[r2SCAN+U] NiFe2O4 in P4122: cell volume = 291.8 Å³, number of atoms in the cell = 28
[PBEsol] tetragonal titanium orthosilicate (TiSiO4) in I-4m2, no. 119: cell volume (12 atoms) = 120.7 Å³
[rev-vdW-DF2] triclinic Al1 Ga6 In1 Se4 Te4 in P1, no. 1: cell volume = 456.5 Å³, number of atoms in the cell = 16
[PBEsol] orthorhombic Mo1 W2 in Fmmm, no. 69: cell volume (Z = 4) = 187.2 Å³, volume per atom = 15.60 Å³
[vdW-DF3-opt1] ZrCoGe2 in P4/nmm: cell volume = 125.7 Å³, number of atoms in the cell = 8, volume per atom = 15.71 Å³
[r2SCAN+U] trigonal Al1 Be2 Cu1 O4 in P-3m1, no. 164: cell volume = 66.48 Å³, number of atoms in the cell = 8
[MS-B86bl] tetragonal Ca1 Mg3 N4 Rh4 in I-42m, no. 121: cell volume (24 atoms) = 339.1 Å³
[r²SCAN] orthorhombic Mo1 N3 Na3 in Cmc21, no. 36: cell volume (28 atoms) = 427.3 Å³
[PBE] Rh3SnB in P4/mbm: cell volume = 142.1 Å³, number of formula units Z = 2
[HSE06] tetragonal Ba5 La1 in P4/mmm, no. 123 (remark: doubtful: it relaxed to a cell whose proportions differ from the given one's by over 8%): cell volume (Z = 1) = 371.4 Å³, volume per atom = 61.90 Å³
[r2SCAN+rVV10] triclinic Au1 Ge1 Se3 in P-1, no. 2: cell volume = 2258 Å³, number of atoms in the cell = 80
[rev-vdW-DF2] 1T-HfS2 in P-3m1: cell volume = 64.38 Å³, number of formula units Z = 1
[CHGNet 0.3.0 (machine-learned potential)] rhombohedral Al2 N1 P1 in R3m, no. 160 (remark: doubtful: it relaxed to a cell whose proportions differ from the given one's by over 8%): cell volume (hexagonal axes, 12 atoms) = 180.5 Å³, volume per atom = 15.04 Å³
[r²SCAN] EuZn2P2 in P-3m1: cell volume = 98.35 Å³, number of atoms in the cell = 5
[r2SCAN+rVV10] monoclinic N1 Pt1 Sr6 in C2/m, no. 12: cell volume = 606.4 Å³, number of atoms in the cell = 16, volume per atom = 37.90 Å³
[r²SCAN] orthorhombic Ca1 F6 Sn2 in Pnnm, no. 58: cell volume (Z = 2) = 337.5 Å³